r²SCAN+rVV10 with HSE06 band edges predicts that a Se vacancy defect in Re6Se7I4 (space group R3c) (18b lattice site, (x, y, z) = (0.07, 0.37, 0.17), host decomposition phases as chemical reservoirs) has a formation energy with the Fermi level at midgap of 1.78 eV.
r²SCAN with HSE06 band edges gives an O vacancy defect in Y4Hf3O12 (space group P-1) (2i site at (0.33, 0.42, 0.53), under the growth conditions most favorable for the defect) (remark: further charges may be stable) a formation energy with the Fermi level at midgap of -0.88 eV.
r²SCAN+rVV10 with HSE06 band edges predicts that N on the S site in BaSnS3 (space group Pnma) (4c position, (x, y, z) = (0.47, 0.25, 0.1), growth chemical potentials minimizing the defect's E_form) (remark: further charges may be stable) has a formation energy with the Fermi level at midgap of 3.14 eV.
r²SCAN with HSE06 band edges gives a F-on-O antisite defect in strontium vanadate fluorapatite (Sr5V3O12F) (12i site at (0.09, 0.34, 0.57), under the growth conditions most favorable for the defect) (remark: further charges may be stable) a formation energy with the Fermi level at midgap of 0.25 eV.
r²SCAN+rVV10 with HSE06 band edges gives N on the Te site in ScSiTe3 (space group P-31m) (growth conditions most conducive to defect formation) a formation energy with the Fermi level at midgap of 2.43 eV.
r²SCAN with HSE06 band edges gives a Hg vacancy defect in Hg2ZnS3 (space group Cmc21) (growth conditions most conducive to defect formation) (remark: further charges may be stable) a formation energy with the Fermi level at midgap of 1.74 eV.
r²SCAN with HSE06 band edges gives Er on the Ba site in BaGa(BO3)F2 (space group P63/m) (growth conditions most conducive to defect formation) a formation energy with the Fermi level at midgap of 1.68 eV.
r²SCAN with HSE06 band edges predicts that a Sm vacancy defect in Sm2CoScO6 (space group P21/c) (growth conditions most conducive to defect formation) has a formation energy with the Fermi level at midgap of 2.07 eV.
r²SCAN+rVV10 with HSE06 band edges predicts that Ge vacancy in Rb3GePSe7 (space group P-1) (in the growth that favours it most) (remark: further charges may be stable) has a formation energy with the Fermi level at midgap of 0.94 eV.
r²SCAN with HSE06 band edges gives a S vacancy defect in Sr2P2S6 (space group P21/c) (Wyckoff position 4e (0.36, 0.5, 0.26), at the chemical potential limit most favorable to the defect) (remark: further charges may be stable) a formation energy with the Fermi level at midgap of 0.63 eV.
r²SCAN with HSE06 band edges gives Mg on the La site in La3Mo4O16F (space group P-1) (2i site at (0.22, 0.72, 0.38), under the growth conditions most favorable for the defect) (remark: further charges may be stable) a formation energy with the Fermi level at midgap of 1.73 eV.
r²SCAN+rVV10 with HSE06 band edges gives the H interstitial in Pd(IO3)2 (space group Pbca) (reservoirs: phases into which the host would decompose) a formation energy with the Fermi level at midgap of 1.00 eV.
r²SCAN with HSE06 band edges gives interstitial H in ZnBe2S3 (space group Fdd2) (in the growth that favours it most) a formation energy with the Fermi level at midgap of 2.47 eV.
r²SCAN with HSE06 band edges predicts that Al on Sc's site in ScAl3C3 (space group P63/mmc) (in the growth that favours it most) has a formation energy with the Fermi level at midgap of 0.86 eV.
r²SCAN+rVV10 with HSE06 band edges predicts that S vacancy in Cu2CdGeTe3S (space group Cm) (in the growth that favours it most) (remark: further charges may be stable) has a formation energy with the Fermi level at midgap of 1.56 eV.
r²SCAN+rVV10 with HSE06 band edges gives a Mg-on-Sn antisite defect in MgSnAsP (space group I212121) (growth conditions most conducive to defect formation) (remark: further charges may be stable) a formation energy with the Fermi level at midgap of 1.64 eV.